Calculated properties

According to MACE-MPA-0 (machine-learned potential), orthorhombic Ni2Co6Fe (space group Immm, #71) has a volume of the unit cell (18 atoms) of 198.9 Å³ and a volume per atom of 11.05 Å³.

According to r2SCAN+U, rhombohedral CrLiO2 (space group R3m, #160) has a volume of the unit cell (hexagonal axes) of 316.8 Å³ and a number of formula units Z of 9.